r²SCAN+rVV10 predicts that Ba(SeH)₂ (P1̄, triclinic) has a total magnetization per formula unit of 0.00 μB.

SCAN predicts that TiBiS₂ (P6̄m2, hexagonal) (remark: another spin order may be lower) has a total magnetic moment of 0.91 μB per formula unit.